Calculated properties

At the PET-OMat-S (machine-learned potential) level, SnS2 in I-42d (remark: doubtful: it relaxed to a cell whose proportions differ from the given one's by over 8%) shows a volume of the unit cell of 370.6 Å³ and a number of formula units Z of 4. At the r²SCAN+rVV10 level, Ba3AlS5 in I4/mcm shows a volume of the unit cell of 965.5 Å³ and a number of formula units Z of 4. According to r²SCAN, ScInO in R-3m has a volume of the unit cell (hexagonal axes, Z = 6) of 317.3 Å³. According to PBE, Dy3Ni3P4 in I-43d has a volume of the unit cell (40 atoms) of 680.4 Å³ and a volume per atom of 17.01 Å³. At the r²SCAN level, CuGa3O6 in P-1 shows a volume of the unit cell of 208.6 Å³, a number of formula units Z of 2 and a volume per atom of 10.43 Å³. At the MACE-MPA-0 (machine-learned potential) level, NiSn2 in Fm-3m shows a volume of the unit cell (12 atoms) of 251.6 Å³ and a volume per atom of 20.97 Å³. At the PBEsol level, Cd4Zn2Se3STe2 in C2 shows a volume of the unit cell of 654.7 Å³, a number of formula units Z of 2 and a volume per atom of 27.28 Å³. According to PBE, Sm2NbN3 in P-3m1 has a volume of the unit cell of 83.70 Å³, a number of formula units Z of 1 and a volume per atom of 13.95 Å³. At the PBEsol level, SrMo4W2S8 in P-1 shows a volume of the unit cell (15 atoms) of 275.5 Å³ and a volume per atom of 18.37 Å³. At the PBEsol level, LiB in Pmma shows a volume of the unit cell of 56.60 Å³ and a number of formula units Z of 2. According to MEAM (force field), TiNi3Al6 in Amm2 has a volume of the unit cell (Z = 2) of 279.9 Å³. According to r²SCAN, Yb2PdGe6 in Cmce has a volume of the unit cell of 1439 Å³ and a number of atoms in the cell of 72.